compound; space group; system; method; remark; result
monoclinic NiCuGe3O8; Cm; -2.25% biaxial strain parallel to (100), zero out-of-plane strain; DFT-r2SCAN; -; "maximum local spin moment 1.667 μB; half-trace of the in-plane stress tensor (compression negative) -12.38 GPa"
tetragonal Mn3BeTe4; P-4m2; uniaxial [110] strain of +2.25%; B1WC; -; maximum local spin moment 4.397 μB
NiV2MoO6; R3; -; DFT-HSE06; not the ground state; maximum local spin moment 1.812 μB
triclinic WZn2MnO6; P1; uud spin arrangement; PBEsol+U; -; "maximum local spin moment 4.047 μB; energy difference ΔE with respect to the FM-initialised solution -8.755 meV per Mn atom"
RbCrS2; R3m; -; PBEsol+SOC; -; "maximum local spin moment 2.951 μB; largest magnitude of the atomic orbital moment μ_L 0.023 μB"
Ga20SnP15Sb6; Cm; -; DFT-PBEsol; doubtful; maximum local spin moment 0.035 μB
BaFeSeO6; C2; spins 90° spiral; LDA+U; -; maximum local spin moment 3.271 μB
rhombohedral Sn2Co3Se2; R-3m; -; optB88-vdW; doubtful: the smearing may have much effect on the result; maximum local spin moment 0.288 μB
orthorhombic MnNaRbF5; Pmmm; -; vdW-DF2; -; maximum local spin moment 3.584 μB
triclinic Cu4As4ClF19; P1; -; DFT (LDA); not the ground state; maximum local spin moment 0.000 μB
(001) PbFCl-type NdSF surface; -; 20.4 Å thick; DFT-r2SCAN; -; maximum local spin moment 2.991 μB
cubic MoRb4S4; P-43m; [110]–[001] shear strain: +2.4%; rSCAN; -; maximum local spin moment 1.180 μB
orthorhombic Ta2Eu2O7; Cmcm; -; PBE+U; -; maximum local spin moment 6.720 μB
orthorhombic Mn2MgSe2Te; Imm2; at the lattice parameters of MgZn2Se2Te; DFT-HSE06; -; maximum local spin moment 4.539 μB
triclinic Pd4Ni2Co6Fe3; P1; -; DFT-HSE06; -; maximum local spin moment 3.282 μB
rhombohedral VZr2Se6; R-3; sheet, 1L; HISS; -; maximum local spin moment 1.187 μB
K2MnCl4Br2; I4/mmm; (101) surface, 22.6 Å film; DFT-HSE06; -; maximum local spin moment 3.333 μB
rhombohedral CeRbTe2; R-3m; -; M05-2X; -; maximum local spin moment 1.036 μB
rhombohedral AsCrF6; R-3; -; r2SCAN50; -; maximum local spin moment 2.619 μB
GdScO2; R-3m; at 4 GPa; SCAN+rVV10; -; maximum local spin moment 6.837 μB
CuNb2O6; P42/mnm; -; optB86b-vdW+U; -; maximum local spin moment 0.686 μB
trigonal MnS2O6F2; P-3; -; GAM; -; maximum local spin moment 4.613 μB
rhombohedral NiCN2; R-3m; -; DFT-r2SCAN; -; maximum local spin moment 1.520 μB
cubic Ni7W; Fm-3m; uniaxial [111] strain of +2.4%; DFT (LDA); doubtful; maximum local spin moment 0.000 μB
Rb2NiF4; I4/mmm; spins parallel; DFT-r2SCAN; -; maximum local spin moment 1.780 μB
monoclinic C14H20CuF12N2O2; P2/c; -; r2SCAN+D3(BJ); -; maximum local spin moment 0.620 μB
KH3Cu2S2O10; C2/m; Au substituting for Cu, 1 in 4; mTASK; -; maximum local spin moment 0.733 μB
monoclinic MnCu2SiS3Se; Cm; -; DFT-HSE06; -; maximum local spin moment 4.460 μB
tetragonal FeCuBaYO5; P4mm; uniaxial ε_[001] = +2%, ε_⊥ = 0; DFT-HSE06; not the ground state; maximum local spin moment 3.980 μB
rhombohedral MnCd3Te4; R3m; (10-10)-layered antiferromagnetic order; DFT-HSE06; -; maximum local spin moment 4.493 μB
orthorhombic FeCl4; Cmmm; -; DFT-HSE06; -; maximum local spin moment 2.235 μB
trigonal BiInVF6; P3; -; DFT (LDA); -; maximum local spin moment 2.939 μB